DFT results

BiO(NO3) in Aem2 by r2SCAN+rVV10 shifted to the HSE06 gap → onset of direct absorption at 1 per μm 4.41 eV, calculated onset above band gap 0.11 eV, onset of direct absorption at 10 per μm 4.91 eV, direct absorption at 589 nm 0.00 per μm, efficiency of an ideal solar cell 0.5 μm thick by direct absorption 0.0 %
C12H28BrN in I-4 by r2SCAN+rVV10 → energy of formation -0.2 eV per atom
HfGa2Al3 in P-4m2 by DFT-r2SCAN → quadrupole coupling size (Ga) 35.2 MHz, highest NQR line (Ga) 18.2 MHz
Ta3Mo2Ir in P4/mmm by DFT-r2SCAN → states at Fermi level with spin-orbit coupling 0.63 per eV per atom
AuIrTe2 in R-3m by r2SCAN+rVV10 → mean electron mass 0.29 electron masses
glassy SiN0.852 (ρ = 2.952 g/cm³) by r2SCAN+rVV10 (remark: a learned potential made the glass) → pressure 1.6 GPa
CuHgAlTe3 in Cm by MACE-MPA-0 (machine-learned potential) (remark: without LO-TO splitting) → top optical phonon 291 cm⁻¹
CdAl2O4 (cadmium aluminum oxide) in P21/m, (001) in-plane biaxial strain of +2%, no out-of-plane cell relaxation by DFT-r2SCAN (remark: doubtful: a control may not isolate what it is meant to, or may not be quite as described) → shortest distance from Cd to its first shell of neighbours 2.323 Å, longest distance from Cd to its first shell of neighbours 2.521 Å
Fe(100) on an orthorhombic BaTiO3(100) substrate by r2SCAN+rVV10 with HSE06 band edges (remark: this method failed a lab check: a barrier's change between two metals on one substrate) → electron barrier 0.980 eV, hole barrier 2.54 eV
Sc3SbTe2 in C2/c by DFT-r2SCAN → lattice constant a 7.223 Å, lattice constant b 12.50 Å, lattice constant c 7.229 Å, density 5.525 g/cm³, mean distance to the nearest neighbour 2.907 Å, β of the conventional cell 109.6 °
Ca2ScMoO6 in C2/m by vdW-DF-cx (remark: doubtful: it includes the strain energy of another functional's geometry) → energy of formation -3.1 eV per atom
In4AsP3 in Amm2, 300 K by r2SCAN+rVV10 → frequency below which heat is carried (50%) 40 cm-1, frequency below which heat is carried (90%) 83 cm-1
LiSrSb in Pnma, n-type conduction by HSE06+SOC → Seebeck coefficient at 900 K (doping 1e+18 per cm³) -620 μV/K, Seebeck coefficient at 900 K (doping 1e+19 per cm³) -436 μV/K, Seebeck coefficient at 900 K (doping 1e+20 per cm³) -251 μV/K, Seebeck coefficient at 900 K (doping 1e+21 per cm³) -100 μV/K
YPt4CuGa2 in R-3m by DFT-r2SCAN → unscreened plasma energy of free electrons 5.01 eV, least unscreened plasma energy over polarisations 3.15 eV, lowest plasmon 13.17 eV, plasmonic quality −ε1/ε2 at 633 nm 0.32, sunlight absorbed by an opaque piece 36 %, daylight through a 10 nm film 26 %
Cu2In2TeS3 in C2, Sn on In's site by r2SCAN with HSE06 band edges → emission width at 300 K (hole capture at charge 0) 0.33 eV
Se2O5 (diselenium pentoxide) in P21/c, self-localized electron by r2SCAN+rVV10 (remark: the carrier may be free) → trapping energy 1.27 eV, level below conduction band 3.11 eV, distortion energy 1.84 eV